DFT results

Task: estimate the r2SCAN meta-GGA result for Li$_{7}$B$_{2}$ (space group P$\bar{6}$m2, No. 187).
Answer: unit cell volume (Z = 1) 148.8 Å³ and volume per atom 16.53 Å³

Task: estimate the r2SCAN meta-GGA result for Y$_{3}$GeTe$_{2}$ (space group C2/m, No. 12).
Answer: cell volume V 678.6 Å³ and number of formula units Z 4

Task: estimate the r2SCAN meta-GGA result for Zr$_{2}$Sc$_{3}$N$_{4}$ (space group R$\bar{3}$m, No. 166).
Answer: unit cell volume (hexagonal axes) 355.6 Å³, number of atoms in the cell 27 and volume per atom 13.17 Å³

Task: estimate the DFT-LDA result for LaBa$_{3}$ (space group Pmm2, No. 25).
Answer: volume of the unit cell (4 atoms) 183.6 Å³ and volume per atom 45.90 Å³

Q: What does r2SCAN+rVV10 give for HfRuP (space group P-62m)?
A: The cell volume V is 133.0 Å³, the number of formula units Z is 3 and the volume per atom is 14.78 Å³.

Q: What does HSE06 hybrid DFT give for CdRb$_{2}$CsF$_{5}$ (space group Immm, No. 71)?
A: The cell volume V (Z = 2) is 387.4 Å³.

Task: estimate the r2SCAN meta-GGA result for Ra2InO3Br (space group P4/nmm).
Answer: volume of the unit cell (14 atoms) 300.3 Å³

Task: estimate the r2SCAN+U result for PuCoPbO$_{6}$ (space group P$\bar{3}$1c, No. 163).
Answer: volume of the unit cell 250.7 Å³, number of atoms in the cell 18 and volume per atom 13.93 Å³

Task: estimate the r2SCAN meta-GGA result for Al$_{3}$PSe$_{3}$ (space group Cc, No. 9).
Answer: unit cell volume (28 atoms) 658.8 Å³

Task: estimate the DFT (PBEsol) result for D022 VNi3 (space group I4/mmm).
Answer: unit-cell volume (Z = 2) 86.11 Å³

Q: What does r2SCAN+rVV10 give for AgCs$_{5}$Br$_{4}$ (space group I4/mmm, No. 139)?
A: The cell volume V (20 atoms) is 955.8 Å³.

Q: What does r2SCAN+rVV10 give for ZnNi$_{2}$La$_{2}$ (space group Immm, No. 71)?
A: The cell volume (Z = 2) is 199.9 Å³.

Q: What does MACE-MPA-0 (machine-learned potential) give for Cs2Hg3Sn2S8 (space group P-1)?
A: The cell volume V (Z = 1) is 503.3 Å³.

Q: What does r2SCAN meta-GGA give for FeMnSi$_{2}$ (space group P2$_{1}$, No. 4)?
A: The unit cell volume (Z = 2) is 90.80 Å³.

Q: What does LAK give for ScTaO4 (space group Cmmm)?
A: The unit cell volume (Z = 2) is 145.8 Å³ and the volume per atom is 12.15 Å³.

Task: estimate the PET-MAD-S 1.6+D3(BJ) (machine-learned potential) result for Ag$_{3}$Sc$_{3}$Te$_{2}$Se$_{4}$ (space group C2/m, No. 12).
Answer: conventional cell volume 550.0 Å³, number of formula units Z 2 and volume per atom 22.92 Å³

Task: estimate the r2SCAN meta-GGA result for Mn2FeH5 (space group P4/nmm).
Answer: volume of the unit cell (16 atoms) 117.0 Å³ and volume per atom 7.310 Å³

Q: What does r2SCAN meta-GGA give for CdDyCsSe$_{3}$ (space group Cmcm, No. 63)?
A: The unit-cell volume is 767.3 Å³ and the number of formula units Z is 4.

Q: What does r2SCAN+U give for orthorhombic CaTiO3 (space group Pnma)?
A: The unit-cell volume is 223.4 Å³, the number of atoms in the cell is 20 and the volume per atom is 11.17 Å³.

Task: estimate the optPBE-vdW result for Y$_{2}$ZnO$_{4}$ (space group Fd$\bar{3}$m, No. 227).
Answer: unit cell volume 819.3 Å³, number of formula units Z 8 and volume per atom 14.63 Å³

Q: What does DFT (PBE) give for GaIn$_{2}$Os (space group P4$_{2}$/mnm, No. 136)?
A: The cell volume V is 348.0 Å³ and the number of formula units Z is 4.

Task: estimate the DFT (PBEsol) result for PdPt4 (space group C2/m).
Answer: unit cell volume (Z = 2) 149.0 Å³ and volume per atom 14.90 Å³

Q: What does HSEsol give for Cu2WSe4 (space group I-42m)?
A: The cell volume is 335.3 Å³ and the number of atoms in the cell is 14.

Task: estimate the r2SCAN meta-GGA result for CaOBr2 (space group Cm).
Answer: unit cell volume (8 atoms) 191.4 Å³